Computed values

## C<sub>12</sub>H<sub>10</sub>BiI<sub>3</sub>N<sub>2</sub> (space group P-1)
r²SCAN+rVV10 results
C44: 4.8 GPa
C55: 3.4 GPa
C66: 35.7 GPa
C14: -0.4 GPa
C15: -1.4 GPa
C16: 33.8 GPa

## GaCuNiCo (space group F-43m)
DFT-r2SCAN results
K<sub>0</sub>: 167 GPa

## Rh<sub>6</sub>LaGeSi<sub>3</sub> (space group P-6m2)
DFT-r2SCAN results
EFG tensor eigenvalue V<sub>zz</sub> for La: -6.29 ×10²¹ V/m²
asymmetry parameter η of the La EFG tensor: 0.00
absolute value of eQV_zz/h at the lanthanum nucleus: 31.3 MHz
highest ν<sub>NQR</sub>(La): 6.71 MHz
EFG tensor eigenvalue V<sub>zz</sub> for Ge: 2.37 ×10²¹ V/m²
asymmetry parameter η of the Ge EFG tensor: 0.00

## AuAs (space group I4/mmm)
LAK results
average DOS within approximately ±0.2 eV of the Fermi level: 0.329 states/eV per atom
avg. Fermi velocity v<sub>F</sub>: 11.38 10⁵ m/s

## Ir<sub>2</sub>RhFe (space group I-4m2)
DFT-r2SCAN results
formation energy per atom: -0.11 eV/atom

## P3221 SiO2(10-10) on P63/mmc LiO(0001)
r²SCAN+rVV10 results
minimum interfacial distance: 1.60 Å

## Cu<sub>2</sub>AgSbSe<sub>4</sub> (space group I-42m), neutral antisite Ag on the Se sublattice (Ag<sub>Se</sub>), 32 atoms per supercell
DFT-r2SCAN results
average DOS within approximately ±0.4 eV of the Fermi level: 0.257 states/eV per atom

## Li (space group Im-3m), +2.4% uniaxial strain along [001]
DFT-HSE06 results
calculated band gap: 0.00 eV
experiment: unstrained Li (bcc, Im-3m): band gap 0 eV (a metal, no gap)

## tungsten disulphide (space group P-6m2)
r²SCAN+rVV10 results
in-plane electron effective mass m*<sub>ab</sub>: 0.62 mₑ
conduction-band effective mass along c: 0.72 mₑ

## Hf6Al3Ge4Si3Te2 (space group I-4m2)
r²SCAN+rVV10 results
elastic shear modulus: 72 GPa
modulus of elasticity: 176 GPa

## MnCuLa<sub>2</sub>Sr<sub>2</sub>O<sub>8</sub> (space group P4/mmm)
DFT-HSE06 results
calculated band gap: 0.00 eV

## Cu<sub>4</sub>ZrHf<sub>2</sub>Si<sub>4</sub> (space group Immm)
DFT-r2SCAN results
volume: 14.6 Å³/atom

## Mo<sub>4</sub>SnS<sub>3</sub>Se<sub>7</sub> (space group P3m1)
rVV10 results
lowest Γ-point phonon frequency excluding acoustic modes (imaginary reported as negative): 15.57 1/cm

## Bi<sub>2</sub>Na<sub>3</sub>Cl<sub>9</sub> (space group P321)
r²SCAN+rVV10 results
shortest Na–Cl bond length: 2.58 Å
shortest Bi–Cl bond length: 2.60 Å

## C<sub>9</sub>H<sub>7</sub>NaO<sub>7</sub>(111) surface (space group P-1), H-terminated, with H (out of HO), NaC<sub>2</sub>, O (out of HO) and O beneath, from the bulk band edges
r²SCAN+rVV10 results
valence band maximum below the vacuum level: 6.17 eV

## MoWZr (space group Imma)
DFT-r2SCAN results
remark: metallic, and in good metals electrons carry most of the heat
Pugh ratio (K/G): 2.75
longitudinal sound velocity: 5.28 km s⁻¹
shear wave velocity: 2.61 km s⁻¹
average sound velocity: 2.93 km s⁻¹
T<sub>D</sub>: 331 K
minimum lattice thermal conductivity: 0.84 W m⁻¹ K⁻¹